Simulation summary

BaCaAu2In (I-4m2) by r2SCAN → calculated E_gap with SO coupling 0.00 eV
RhPt5B3 (C2/m) by r2SCAN → calculated E_gap with SO coupling 0.00 eV